DFT results

Ca₂Sc₄P₃O₂ [I4/mmm, #139]; DFT-r2SCAN; energy above the convex hull 38 meV/atom; cohesive energy 5.38 eV per atom; total density of states (TDOS) at EF 0.39 per eV per atom; band value of the electronic specific heat coefficient 10.1 mJ/(mol K²); density 3.25 g/cc